[PBEsol] Hf3RuGa2 (P4/mmm): ρ0λ along c = 14.46 10⁻¹⁶ Ω m²